Simulation summary

1. NiMg [Pm-3m]: SevenNet-l3i5 (machine-learned potential) unit cell volume (2 atoms) 28.05 Å³
2. cubic F6KMnRb [F-43m]: PBEsol volume of the conventional unit cell (36 atoms) 579.5 Å³, volume per atom 16.10 Å³
3. tetragonal ordered In0.25Sc0.25Al0.5N [P-42m]: r²SCAN cell volume V (8 atoms) 100.3 Å³
4. YNiIr [Imma]: r²SCAN conventional cell volume (12 atoms) 197.0 Å³
5. Mn2AlIn3 [Fmmm]: HSE06 unit-cell volume 542.6 Å³, number of atoms in the cell 24
6. inverse spinel Mg2TiO4 [Imma]: rigid-ion Morse (force field) conventional cell volume 307.6 Å³, number of atoms in the cell 28
7. tetragonal GeMg2Sb4Si [I-4]: HSE06 unit cell volume 490.5 Å³, number of formula units Z 2, volume per atom 30.65 Å³
8. monoclinic Ag6Al2Cu3In [C2/m]: r²SCAN volume of the unit cell 377.9 Å³, number of atoms in the cell 24
9. WRh6Pt2Zn [C2/m]: r²SCAN unit cell volume 283.8 Å³, number of atoms in the cell 20
10. tetragonal AgIn2KSe4 [I-4]: PBEsol (remark: doubtful: it relaxed to a cell whose proportions differ from the given one's by over 8%) unit cell volume (16 atoms) 480.0 Å³
11. orthorhombic Al3Hf2Ir2NiSc [Amm2]: r²SCAN volume of the unit cell (Z = 2) 296.5 Å³, volume per atom 16.47 Å³
12. orthorhombic InO3Y: r2SCAN+rVV10 unit cell volume 256.2 Å³, number of atoms in the cell 20